First-principles data

Within r²SCAN, the O self-interstitial (O_{i}) in cadmium zinc oxide Cd4ZnO5 [R3m] (remark: may include the filling of a band) is found to have a binding energy of one added O atom of -0.56 eV. The O self-interstitial (O_{i}) in strontium manganese iron oxide Sr3MnFeO6 [Cmcm] was studied in r²SCAN+U, where its binding energy of one added O atom equals 2.12 eV, its volume that one added O atom takes up equals 0.6 Å³ and its change of the cell's net moment with one O atom added equals 0.00 μB.